DFT results

r²SCAN run on B2 WMo finished: superconducting transition temperature for μ* = 0.10 = 0.33 K, superconducting transition temperature for μ* = 0.16 = 0.00 K